First-principles data

According to HSE06, SrAg$_2$GeS$_3$Se (P1, triclinic) has a calculated widest gap near the Fermi level of 1.251 eV and a calculated gap between filled and empty levels of 1.251 eV.

According to r2SCAN, CaRhSb (Pnma, orthorhombic) has a formation energy of -0.90 eV per atom.

At the r2SCAN with the coupling to phonons level, Sc$_4$AsS$_3$ (I4/mmm, tetragonal) shows a Sommerfeld coefficient γ in r2SCAN of 13.16 mJ/(mol K²).

According to r2SCAN, Sr$_4$GeTeI$_2$ (P2/m, monoclinic) (-3% uniaxial strain along [100]) has a lowest optical phonon at the zone centre (negative if imaginary) of 39.77 cm⁻¹.

According to r2SCAN, Mg$_5$CrSe$_6$ (C2/m, monoclinic) has a nearest neighbours (Cr–Se) of 2.60 Å and a nearest neighbours (Mg–Se) of 2.69 Å.

According to r2SCAN, Al2B (I4/m) has a formation energy of 0.22 eV per atom.

According to r2SCAN+rVV10 and r2SCAN, ZnIn2Se2S2 (C2) has a strongest Raman line of 169 cm-1, a strongest Raman line percent of area of 44, a strongest Raman line efficiency of 2700 ×10⁻⁹ per cm per sr, a total Raman efficiency of 6200 ×10⁻⁹ per cm per sr and a mean electronic permittivity of 6.24.

According to r2SCAN, amorphous Ta76Ni12Si12 (remark: a learned potential made the glass) has a harmonic heat capacity (500 K) of 0.165 J/(g K) and a harmonic heat capacity (600 K) of 0.166 J/(g K).

According to r2SCAN+rVV10, a Pm$\bar{3}$m ScPt (110)/Pm$\bar{3}$m RbCaF$_3$ (110) stack, fit 4 has a shortest distance across of 2.01 Å and an interface dipole of 1.01 eV.

According to r2SCAN+rVV10, a F$\bar{4}$3m GaP (110)/P4$_2$/mnm SnO$_2$ (110) stack has a work of separation of 1.51 J/m², a shortest distance across of 1.67 Å and an interface dipole of -0.862 eV.

According to r2SCAN+SOC, Zn$_8$TeSe$_7$ (F$\bar{4}$3m, cubic) has a undoped Seebeck coefficient (900 K) of -543 μV/K.

At the r2SCAN+rVV10 with HSE06 band edges level, Ru (0001) on top of fluorite-type CeO$_2$ (111) shows an electron barrier of 0.81 eV.

According to rev-vdW-DF2, cubic elpasolite Cs$_2$KMnF$_6$ has a volume of 18.5 Å³ per atom.

According to r2SCAN, PbGeF$_6$ (R$\bar{3}$, rhombohedral) has a hole mass (in the ab plane) of 11 m_e and a hole mass (along c) of 4.8 m_e.

At the LDA level, InAl$_3$P$_2$Sb$_2$ (Amm2, orthorhombic) (remark: doubtful: the gap is so narrow that the bands may be inverted) shows a mean electron effective mass of 0.14 electron masses.

According to r2SCAN+U and HSE06, Ba$_2$La$_2$NiTe$_2$O$_{12}$ (R$\bar{3}$, rhombohedral) has a static dielectric constant of 16.5.

At the r2SCAN+U level, orthorhombic BFO shows an electron density of states mass of 2.1 m_e, an effective density of conduction states at 300 K of 7.6e+19 per cm³, a distance to the next conduction band of its spin of 0.00 eV, a hole mass of 1.8 m_e, a hole density of states mass of 4.2 m_e and an effective density of valence states at 300 K of 2.2e+20 per cm³.

At the r2SCAN level, La$_3$Y$_2$NbN$_6$ (C2/m, monoclinic) shows a formation energy of -1.59 eV per atom.

At the r2SCAN level, Ta$_5$Ge$_3$B (P6$_3$/mcm, hexagonal) shows a ratio of the second-greatest to the greatest of the three principal plasma energies of 0.79, a share of sunlight that a flat surface absorbs of 41 %, a transmittance of daylight through a film 200 nm thick of 0.00 %, a plasmonic quality −ε1/ε2 at 555 nm of 0.00, a reflectance at 555 nm of 53 % and a contrast of the reflectance between polarisations at 555 nm of 2 points.

According to r2SCAN, MnRu$_3$Si$_2$ (P4/mmm, tetragonal) has a net magnetic moment of 0.00 μB per atom.

According to r2SCAN, GdTeSe$_2$O (P4/nmm, tetragonal) (remark: without LO-TO splitting) has a highest zone-center phonon frequency of 454 cm⁻¹.

At the r2SCAN+rVV10 level, V$_5$Ru$_2$Os (I4/mmm, tetragonal) shows a density of 10.20 g/cm³, an energy above competing phases of -7 meV/atom, a cohesive energy of 6.22 eV/atom and a states at Fermi level of 0.66 per eV per atom.

According to PBEsol, HfSi5C6 (R3) (+1.5% biaxial strain in the (0001) plane) has a static dielectric constant of 14.8.

At the r2SCAN level, MgSn(AsO$_4$)$_2$ (C2/m, monoclinic) shows an elastic constant (C11) of 108 GPa, an elastic constant (C12) of 71.1 GPa, an elastic constant (C13) of 37.2 GPa, an elastic constant (C22) of 256 GPa, an elastic constant (C23) of 43.3 GPa and an elastic constant (C33) of 117 GPa.